We ran PET-OMat-S (machine-learned potential) on CaAuBiSe3 (P21/m) and found that its cell volume V (Z = 2) is 312.8 Å³.
When Cd3MgSe3Te (Amm2) is calculated with PET-OMat-S (machine-learned potential), the cell volume V is 491.3 Å³ and the number of formula units Z is 2.
When Al2Nb3ZrC2 (P3m1) is calculated with DFT-r2SCAN, the cell volume V (Z = 1) is 121.3 Å³.
When PtZrSSe3 (P3m1) is calculated with r2SCAN+D3(BJ), the cell volume V (Z = 1) is 137.3 Å³.